ordered CsO$_4$I$_{0.5}$Br$_{0.5}$ (I-4m2) by sX-LDA (remark: doubtful: the cell and its end members may not have kept one structure) -> mixing energy relative to CsO$_4$Br and CsO$_4$I in the I41/amd structure 1.127 meV/atom